{"compound": "Cu₂AlSe₃", "space_group": "Cc", "method": "DFT-r2SCAN", "computed band gap [eV]": 0.00}
{"compound": "RhPt₄", "space_group": "R3̄m", "method": "DFT-PBEsol", "bulk modulus [GPa]": 290}
{"compound": "LiAg₂In₃O₆", "space_group": "C2/m", "method": "DFT-r2SCAN", "remark": "doubtful", "mean electronic relative permittivity": 4.406, "long-wavelength refractive index (mean over directions)": 2.099}
{"compound": "KV₅S₈", "space_group": "Cm", "method": "DFT-r2SCAN", "mean Bader charge (K) [e]": 0.84, "mean Bader charge (V) [e]": 1.51, "mean Bader charge (S) [e]": -1.05}
{"compound": "NiAs-type ScTe", "space_group": "P63/mmc", "method": "OFR2", "formation energy [eV per atom]": -1.28}
{"compound": "SrCa₈As₆", "space_group": "R3̄", "system": "substitutional oxygen impurity at the arsenic site, growth conditions giving the lowest defect formation energy", "method": "r2SCAN+rVV10 with HSE06 band edges", "formation energy with Fermi level in mid gap [eV]": 1.41}
{"compound": "Ag(110)/MgSiAs₂(101) stack", "method": "r2SCAN+rVV10", "shortest distance across [Å]": 2.61, "interface dipole [eV]": -0.0759}
{"compound": "Mo₂Zn₉Al₃", "space_group": "P3̄m1", "method": "DFT-r2SCAN", "absorption of a small sphere in water (400 to 700 nm) [μm²/μm³]": 8.0, "absorption of a small sphere in water (700 to 1350 nm) [μm²/μm³]": 7.7}